1. LaPdSbO6 in P312, at 300 K: r²SCAN median mean free path of heat-carrying phonons 33 nm, median phonon group velocity (heat-carrying modes) 2.6 km s⁻¹, median phonon lifetime (heat-carrying modes) 13 ps
2. PdSeO4 in C2/c, at 600 K: r²SCAN median mean free path of heat-carrying phonons 7.9 nm, median phonon group velocity (heat-carrying modes) 2.5 km s⁻¹, median phonon lifetime (heat-carrying modes) 3.1 ps
3. Li3RuO4 in P2/c, at 300 K: r²SCAN median mean free path of heat-carrying phonons 20 nm, median phonon group velocity (heat-carrying modes) 3.9 km s⁻¹, median phonon lifetime (heat-carrying modes) 4.2 ps
4. Li3BN2 in P21/c, at 300 K: r²SCAN median mean free path of heat-carrying phonons 9.1 nm, median phonon group velocity (heat-carrying modes) 4.8 km s⁻¹, median phonon lifetime (heat-carrying modes) 1.8 ps
5. Mg2GeO4 in Imma, at 300 K: r²SCAN median mean free path of heat-carrying phonons 96 nm, median phonon group velocity (heat-carrying modes) 4.7 km s⁻¹, median phonon lifetime (heat-carrying modes) 18 ps
6. Mg6ZnCoO8 in P4/mmm, at 600 K: r²SCAN+U median mean free path of heat-carrying phonons 52 nm, median phonon group velocity (heat-carrying modes) 5.2 km s⁻¹, median phonon lifetime (heat-carrying modes) 12 ps
7. MgBeSe2 in Cm, at 300 K: r²SCAN median mean free path of heat-carrying phonons 100 nm, median phonon group velocity (heat-carrying modes) 2.6 km s⁻¹, median phonon lifetime (heat-carrying modes) 38 ps
8. MnZrSnO6 in P42nm, at 600 K: r²SCAN+U median mean free path of heat-carrying phonons 19 nm, median phonon group velocity (heat-carrying modes) 3.7 km s⁻¹, median phonon lifetime (heat-carrying modes) 4.4 ps
9. FeSn2(BO3)2 in C2/m, at 300 K: r²SCAN+U+rVV10 median mean free path of heat-carrying phonons 15 nm, median phonon group velocity (heat-carrying modes) 2.0 km s⁻¹, median phonon lifetime (heat-carrying modes) 7.4 ps
10. ZnAl2Se2S2 in C2, at 300 K: r²SCAN median mean free path of heat-carrying phonons 150 nm, median phonon group velocity (heat-carrying modes) 2.8 km s⁻¹, median phonon lifetime (heat-carrying modes) 48 ps
11. Ba2HfSnO6 in Fm-3m, at 600 K: r²SCAN median mean free path of heat-carrying phonons 8.0 nm, median phonon group velocity (heat-carrying modes) 2.9 km s⁻¹, median phonon lifetime (heat-carrying modes) 3.7 ps
12. GdCrO3 in Pnma, at 600 K: r²SCAN+U median mean free path of heat-carrying phonons 43 nm, median phonon group velocity (heat-carrying modes) 3.1 km s⁻¹, median phonon lifetime (heat-carrying modes) 11 ps
13. Cd3Te2S in P3m1, at 300 K: r²SCAN+rVV10 median mean free path of heat-carrying phonons 72 nm, median phonon group velocity (heat-carrying modes) 1.7 km s⁻¹, median phonon lifetime (heat-carrying modes) 44 ps
14. In2Te5(I) in Cc, at 600 K: r²SCAN+rVV10 median mean free path of heat-carrying phonons 9.5 nm, median phonon group velocity (heat-carrying modes) 1.2 km s⁻¹, median phonon lifetime (heat-carrying modes) 8.8 ps
15. CaF2 in P42/mnm, at 300 K: r²SCAN median mean free path of heat-carrying phonons 7.5 nm, median phonon group velocity (heat-carrying modes) 3.3 km s⁻¹, median phonon lifetime (heat-carrying modes) 2.2 ps
16. Ba3P4 in Fdd2, at 300 K: r²SCAN+rVV10 median mean free path of heat-carrying phonons 41 nm, median phonon group velocity (heat-carrying modes) 2.0 km s⁻¹, median phonon lifetime (heat-carrying modes) 19 ps